r2SCAN meta-GGA run on Au₁₀AgSr (Pmmm) finished: ħω_p (intraband, unscreened) = 5.29 eV, unscreened plasma energy (minimum over polarisation directions) = 4.67 eV, localised surface plasmon Q factor (−ε_1/ε_2) for 633 nm light = 0.29, solar energy absorption of an opaque layer = 35 %, visible light transmission (VLT) through a 10 nm film = 33 %, hyperbolic window width = 0.00 eV
r2SCAN meta-GGA run on NiRhB (Fdd2) finished: ħω_p (intraband, unscreened) = 3.42 eV, unscreened plasma energy (minimum over polarisation directions) = 3.00 eV, position of the lowest plasmon resonance = 23.04 eV, localised surface plasmon Q factor (−ε_1/ε_2) for 633 nm light = 0.11, solar energy absorption of an opaque layer = 42 %, visible light transmission (VLT) through a 10 nm film = 29 %
r2SCAN meta-GGA run on GaAu₆Ag₂ (Immm) finished: ħω_p (intraband, unscreened) = 5.91 eV, unscreened plasma energy (minimum over polarisation directions) = 4.95 eV, localised surface plasmon Q factor (−ε_1/ε_2) for 633 nm light = 1.2, solar energy absorption of an opaque layer = 27 %, visible light transmission (VLT) through a 10 nm film = 35 %, hyperbolic window width = 0.00 eV
r2SCAN meta-GGA run on Ta₂TiScC₄ (P2/m) finished: ħω_p (intraband, unscreened) = 5.26 eV, position of the lowest plasmon resonance = 22.44 eV, solar energy absorption of an opaque layer = 52 %, visible light transmission (VLT) through a 10 nm film = 30 %, hyperbolic window width = 0.00 eV, mean interband ε″ (800–2500 nm) = 8.2